DFT results

With vdW-DF3-opt2, we obtain for gamma-GaSe (space group R3m) a cell volume V (hexagonal axes, Z = 6) of 297.0 Å³.
Calculations on Pb$_{2}$CdSnTe$_{4}$ (space group #65) with PBEsol yield a cell volume V of 497.3 Å³ and a number of formula units Z of 2.
Calculations on RbAu$_{3}$Se$_{2}$ (space group #164) with vdW-DF yield a cell volume V of 184.2 Å³ and a number of formula units Z of 1.
With LDA, we obtain for NbW2 (space group I4/mmm) a cell volume V of 96.03 Å³ and a number of formula units Z of 2.